First-principles data

Crystal & Functional & Remark & Harmonic heat capacity at 500 K [J/g·K] & Harmonic heat capacity at 600 K [J/g·K] \\
\hline
melt-quenched amorphous 38HfO2·37BaO·25ZrO2 & r²SCAN+rVV10 & a learned potential made the glass & 0.358 & 0.368 \\